DFT results

1. RaPbI4 (space group C2/m, No. 12): r2SCAN+rVV10 nearest neighbours (Pb–I) 3.22 Å, nearest neighbours (Ra–I) 3.49 Å
2. RhPd3Zn4 (space group Pmmm): r²SCAN nearest neighbours (Rh–Zn) 2.58 Å, nearest neighbours (Pd–Zn) 2.60 Å
3. CsBiCo2Br8 (space group R-3, No. 148): r2SCAN+U+rVV10 nearest neighbours (Co–Br) 2.34 Å, nearest neighbours (Bi–Br) 2.87 Å, nearest neighbours (Cs–Br) 3.85 Å
4. C16H22N8NiO10 (space group P-1, No. 2): r2SCAN+rVV10 nearest neighbours (O–H) 0.98 Å, nearest neighbours (C–H) 1.08 Å, nearest neighbours (C–O) 1.26 Å, nearest neighbours (N–N) 1.28 Å, nearest neighbours (C–N) 1.32 Å, nearest neighbours (C–C) 1.38 Å